{"formula": "ZrGaSi2", "sg": "Cmcm, orthorhombic", "xc": "PET-MAD, harmonic, on a structure that the potential relaxed and DFT didn't", "minimum optical mode frequency at Γ from a machine-learning force field (MLFF, imaginary modes negative) [cm^-1]": 70, "highest zone-centre mode wavenumber from an ML force field neglecting LO/TO splitting [cm^-1]": 408, "lowest cell-doubling zone-boundary phonon frequency (MLIP, imaginary modes shown as negative) [cm^-1]": 32, "frequency of the most unstable phonon mode with a machine-learned interatomic potential (negative, or 0 if all modes are stable) [cm^-1]": 0, "highest phonon frequency from a machine-learned interatomic potential [cm^-1]": 419, "average vibrational frequency calculated with a machine-learned force field [cm^-1]": 218}
{"formula": "TiTa3N6", "sg": "C2, monoclinic", "xc": "PET-MAD, harmonic, on a structure that the potential relaxed and DFT didn't", "minimum optical mode frequency at Γ from a machine-learning force field (MLFF, imaginary modes negative) [cm^-1]": 84, "highest zone-centre mode wavenumber from an ML force field neglecting LO/TO splitting [cm^-1]": 732, "lowest cell-doubling zone-boundary phonon frequency (MLIP, imaginary modes shown as negative) [cm^-1]": 50, "frequency of the most unstable phonon mode with a machine-learned interatomic potential (negative, or 0 if all modes are stable) [cm^-1]": 0, "highest phonon frequency from a machine-learned interatomic potential [cm^-1]": 736, "average vibrational frequency calculated with a machine-learned force field [cm^-1]": 352}